Simulation summary

1. TiNbMo (P3m1, No. 156): DFT (PBEsol) volume of the unit cell (Z = 1) 48.69 Å³, volume per atom 16.23 Å³
2. Ga<sub>3</sub>NP<sub>2</sub> (Imm2, No. 44): r2SCAN meta-GGA volume of the unit cell 202.9 Å³, number of formula units Z 2
3. GeSiSb (R-3m, No. 166): r²SCAN+D4 volume of the unit cell (hexagonal axes, 18 atoms) 476.6 Å³, volume per atom 26.48 Å³
4. TaSnS<sub>2</sub> (P6<sub>3</sub>/mmc, No. 194): DFT (PBEsol) volume of the unit cell 163.0 Å³, number of formula units Z 2, volume per atom 20.37 Å³
5. ZnGaAlS<sub>4</sub> (I-4, No. 82): DFT (PBEsol) volume of the unit cell (Z = 2) 285.7 Å³, volume per atom 20.41 Å³
6. Ta<sub>2</sub>HfMoP<sub>4</sub> (P3m1, No. 156): PET-MAD-S 1.6 (machine-learned potential) volume of the unit cell 126.8 Å³, number of formula units Z 1
7. Na<sub>2</sub>BiIO<sub>6</sub> (Fm-3m, No. 225): HSE06 hybrid DFT volume of the unit cell (40 atoms) 563.9 Å³
8. Hg<sub>3</sub>S<sub>2</sub>Se (Cm, No. 8): DFT (PBEsol) volume of the unit cell (24 atoms) 635.3 Å³
9. GeSb<sub>2</sub>STe<sub>3</sub> (R3m, No. 160): rev-vdW-DF2 volume of the unit cell (hexagonal axes, Z = 3) 606.5 Å³
10. MoNi<sub>3</sub>Pt (P-1, No. 2): r2SCAN meta-GGA volume of the unit cell 124.9 Å³, number of formula units Z 2, volume per atom 12.49 Å³
11. NiRh<sub>2</sub> (Immm, No. 71): r2SCAN meta-GGA volume of the unit cell (6 atoms) 76.28 Å³, volume per atom 12.71 Å³
12. TaNbMo<sub>2</sub> (Imm2, No. 44): PET-OMat-S (machine-learned potential) volume of the unit cell 135.4 Å³, number of atoms in the cell 8, volume per atom 16.92 Å³
13. bismuth(III) selenide (P31c, No. 159): r2SCAN meta-GGA volume of the unit cell 616.3 Å³, number of atoms in the cell 20, volume per atom 30.81 Å³
14. δ-Pd2Al3 (P-3m1): DFT-LDA volume of the unit cell (Z = 1) 76.90 Å³
15. MgZrTiO<sub>5</sub> (Amm2, No. 38): SCAN volume of the unit cell (Z = 4) 396.3 Å³
16. Ti<sub>9</sub>Nb (P-6m2, No. 187): DFT (PBEsol) volume of the unit cell (Z = 1) 167.6 Å³
17. ScZrSnC (P6<sub>3</sub>mc, No. 186): rVV10 volume of the unit cell (Z = 2) 148.1 Å³, volume per atom 18.52 Å³
18. Li<sub>3</sub>CuO<sub>2</sub>F<sub>2</sub> (Cmmm, No. 65): r2SCAN meta-GGA volume of the unit cell 137.4 Å³, number of atoms in the cell 16
19. CuBe<sub>3</sub>AlO<sub>5</sub> (P6<sub>3</sub>mc, No. 186): r2SCAN meta-GGA volume of the unit cell 160.0 Å³, number of atoms in the cell 20
20. Zn2SnSiSb4 (I-4): DFT (PBEsol) volume of the unit cell 465.2 Å³, number of formula units Z 2
21. Sc<sub>2</sub>HI<sub>3</sub> (C2/m, No. 12): r²SCAN+rVV10 volume of the unit cell (Z = 4) 687.4 Å³, volume per atom 28.64 Å³
22. NbLi (Pm-3m, No. 221): DFT (PBE) volume of the unit cell (Z = 1) 30.80 Å³, volume per atom 15.40 Å³
23. CaAg2SnSSe3 (P1): DFT (PBEsol) volume of the unit cell (Z = 1) 198.7 Å³
24. Zn<sub>3</sub>MoN<sub>4</sub> (I-42m, No. 121): r²SCAN+rVV10 volume of the unit cell (Z = 2) 191.2 Å³
25. Pb<sub>3</sub>ZrTi<sub>2</sub>O<sub>9</sub> (Pmm2, No. 25): PW91 volume of the unit cell (15 atoms) 208.8 Å³, volume per atom 13.92 Å³
26. Li<sub>2</sub>CuIn (Fm-3m, No. 225): PBEsol+D3(BJ) volume of the unit cell (Z = 4) 217.4 Å³, volume per atom 13.59 Å³
27. MgZnHfO<sub>4</sub> (Cm, No. 8): DFT (PBEsol) volume of the unit cell 179.6 Å³, number of atoms in the cell 14
28. MgZnO<sub>2</sub> (P-6m2, No. 187): rigid-ion Morse (force field) volume of the unit cell 44.06 Å³, number of formula units Z 1, volume per atom 11.02 Å³
29. Mo<sub>3</sub>Ag (P2/m, No. 10): DFT (PBEsol) volume of the unit cell 62.59 Å³, number of atoms in the cell 4, volume per atom 15.65 Å³
30. CuZnHgBO<sub>4</sub> (I-4, No. 82): r2SCAN meta-GGA volume of the unit cell 172.3 Å³, number of atoms in the cell 16
31. Mg<sub>6</sub>PtIn<sub>3</sub> (Pnnm, No. 58): r2SCAN meta-GGA volume of the unit cell 440.6 Å³, number of formula units Z 2
32. LiMgPdSn-type CrFeCoGa: r2SCAN meta-GGA volume of the unit cell 192.5 Å³, number of formula units Z 4, volume per atom 12.03 Å³